DFT results

Within r²SCAN+rVV10 shifted to the HSE06 gap, Tl2BaSnTe4 [I-42m] is found to have a refractive index at long wavelengths of 3.30, an electronic permittivity of 10.9, a refractive index at 589 nm of 3.68, a birefringence at long wavelengths of 0.253, a birefringence at 589 nm of 0.381 and an onset of direct absorption at 1 per μm of 1.40 eV. Within r²SCAN, Ti5Co [P63/mmc] is found to have a formation energy of 0.0 eV per atom. Within r²SCAN+rVV10, Zr5P2S4 [R-3m] is found to have a volume of 19 Å³ per atom. amorphous aluminum niobium oxide (Al$_{0.84}$Nb$_{0.16}$O$_{1.66}$) was studied in r²SCAN with HSE06's shift (remark: a learned potential made the glass), where its computed Tauc gap equals 4.549 eV and its refractive index at 633 nm equals 1.822. Within r²SCAN with HSE06 band edges, N on S's site in FeSbS [P21/c] (in the growth that favours it most) (remark: further charges may be stable) is found to have a formation energy with Fermi level at valence band top (charge +2) of 1.25 eV, a formation energy with Fermi level at valence band top (charge +1) of 1.96 eV, a formation energy with Fermi level at valence band top (charge 0) of 2.55 eV and a formation energy with Fermi level at valence band top (charge -1) of 3.44 eV. Within r²SCAN, YCuPH [P4/nmm] is found to have a states at the Fermi level of 0.031 per eV per atom. Within r²SCAN+rVV10 with HSE06 band edges, the Se$_{\mathrm{As}}$ defect in CdIn$_4$As$_4$Se [R3m] (site 3a at 0 0 0.05, in the growth that favours it most) (remark: Its formation energy is below zero at every Fermi level, so either the crystal takes up this defect in bulk, or a competing phase that would limit it isn't listed) is found to have a formation energy with Fermi level in mid gap of -0.49 eV. Within r²SCAN, UHO [F$\bar{4}$3m] is found to have a states at the Fermi level of 0.49 per eV per atom.